First-principles data

## VSSe (space group Cm)
PBEsol+DMFT results
electronic heat capacity coefficient γ: 11.967 mJ/(mol K²)

## Co2IrAl3 (space group P4/mmm)
PBEsol+DMFT results
electronic heat capacity coefficient γ: 10.950 mJ/(mol K²)